compound; symmetry; theory; remark; result
MgNi₃C; Pm3̄m, cubic; DFT-PBEsol; -; total magnetic moment 0.00 μB/formula unit
Rb₂TiTaTe₆; P2/c, monoclinic; r²SCAN+rVV10; -; total magnetic moment 0.00 μB per formula unit
Bi₄Te₃Se₃; R3m, rhombohedral; r²SCAN+rVV10; -; total spin moment per formula unit 0.00 μB
Mn₃SnSb; C2/m, monoclinic; DFT-r2SCAN; -; total magnetic moment 0.00 μB/formula unit
V₁₂MnSn₃; Pmmm, orthorhombic; DFT-r2SCAN; -; total spin moment 0.00 μB/formula unit
Nb₃W; Pm3̄n, cubic; DFT-r2SCAN; -; net magnetic moment 0.00 μB per formula unit
Li4CoF7; Imm2; r²SCAN+U; -; net moment per formula unit 0.00 μB
TlSO₃F; Pnma, orthorhombic; DFT-HSE06; -; magnetic moment 0.00 μB per formula unit
Li2BeSe2; P-4m2; DFT-HSE06; -; total spin moment 0.00 μB per formula unit
BeMn₂Si₂O₇; P4̄2₁m, tetragonal; DFT-r2SCAN; -; magnetic moment 0.00 μB/formula unit
CrMnAs₂; Pmn2₁, orthorhombic; DFT-r2SCAN; -; net magnetic moment 4.18 μB per formula unit
Sr₂LaO₃; I4/mmm, tetragonal; r²SCAN+rVV10; -; magnetic moment 0.00 μB/formula unit
Cr₅Se₈; C2/m, monoclinic; r²SCAN+rVV10; -; total spin moment 14.07 μB/formula unit
alpha-cristobalite silicon dioxide; P4₁2₁2, tetragonal; r²SCAN+rVV10; -; total magnetic moment 0.00 μB per formula unit
TlYbCl3; Pnma; r²SCAN+rVV10; -; net magnetic moment 0.00 μB/formula unit
BaHCl₃; P2₁/m, monoclinic; r²SCAN+rVV10; -; total spin moment 0.00 μB/formula unit
KLiCu2Si4O10F2; C2/m; r²SCAN+U; -; net magnetic moment 0.00 μB/formula unit
Fe₇Pt₂Co₅; P4/mmm, tetragonal; MS-B86bl; another spin order may be lower; magnetic moment 29.70 μB/formula unit
V₉Os₃Ir₂B₂₂; P6̄m2, hexagonal; DFT-r2SCAN; -; net magnetic moment 0.00 μB per formula unit
NaBaF₃; Pm3̄m, cubic; DFT-PBE; -; net moment 0.00 μB/formula unit
Be₄TeSe₃; Pmn2₁, orthorhombic; DFT-HSE06; -; magnetic moment per formula unit 0.00 μB
CoAg; P6̄m2, hexagonal; DFT-PBE; another spin order may be lower; magnetic moment 1.78 μB per formula unit
HgGa₄As₄S; R3m, rhombohedral; DFT-r2SCAN; -; net magnetic moment 0.00 μB per formula unit
PbFeGe₃O₇(OH)₂·H₂O; P2₁/m, monoclinic; r²SCAN+U; -; total magnetic moment per formula unit 0.00 μB